BNaO2 (Cmc21, orthorhombic), under uniaxial strain of -3% in the [010] direction by PET-OMat-S+D3(BJ) (machine-learned potential) (remark: doubtful: it relaxed to a cell whose proportions differ from the given one's by over 8%; without LO-TO splitting) → ω_max(Γ) 1439 cm^-1
C3ScTl3 (P63/mmc, hexagonal) by r²SCAN (remark: without LO-TO splitting) → ω_max(Γ) 522 cm^-1
Au2Ga2SSe3 (Pm, monoclinic), constrained to the Au2Al2Se3S lattice by rVV10 (remark: without LO-TO splitting) → ω_max(Γ) 330 cm^-1
CdCu2O4 (I41/amd, tetragonal) by r²SCAN (remark: without LO-TO splitting) → ω_max(Γ) 671 cm^-1
Au3O4P (P-43m, cubic) by PBEsol (remark: without LO-TO splitting) → ω_max(Γ) 902 cm^-1
Ba2BiLaO6 (R-3, rhombohedral) by r²SCAN (remark: without LO-TO splitting) → ω_max(Γ) 648 cm^-1
ZrRhAs (F-43m) by PET-OMat-S (machine-learned potential) (remark: without LO-TO splitting) → ω_max(Γ) 216 cm^-1
BiO7Ti8 (Cmmm, orthorhombic) by r²SCAN (remark: has imaginary modes; without LO-TO splitting) → ω_max(Γ) 563 cm^-1
FeSiY (P4/nmm, tetragonal) by r²SCAN (remark: without LO-TO splitting) → ω_max(Γ) 335 cm^-1
SrInClBr2 (P21/m), +1.2% biaxial strain in the (001) plane by r²SCAN (remark: without LO-TO splitting) → ω_max(Γ) 181 cm^-1
Ni2SiTi2 (Immm, orthorhombic) by PET-OMat-S (machine-learned potential) (remark: without LO-TO splitting) → ω_max(Γ) 450 cm^-1
CaYPt2 (P4/mmm), -1.5% uniaxial strain along [001] by r²SCAN (remark: without LO-TO splitting) → ω_max(Γ) 242 cm^-1
As4CdGe2Sn (P1, triclinic) by PET-OMat-S (machine-learned potential) (remark: without LO-TO splitting) → ω_max(Γ) 242 cm^-1
AgCr4GaS8 (F-43m, cubic) by r²SCAN (remark: without LO-TO splitting) → ω_max(Γ) 402 cm^-1
Ho2O5Si (P21/c, monoclinic) by r²SCAN (remark: without LO-TO splitting) → ω_max(Γ) 1049 cm^-1
NpAl3 (Pm-3m), +4.5% uniaxial strain along [110] by LDA (remark: not the ground state; without LO-TO splitting) → ω_max(Γ) 284 cm^-1